Calculations on Y2AgO2 [I4/mmm, no. 139] with LDA yield a conventional cell volume (Z = 2) of 171.4 Å³ and a volume per atom of 17.14 Å³.

With r2SCAN, we obtain for BaLaP2O8 [P-3m1, no. 164] a cell volume of 204.7 Å³ and a number of formula units Z of 1.